K₂TeI₆ (I4/m) / r2SCAN / unit-cell volume (18 atoms) 781.4 Å³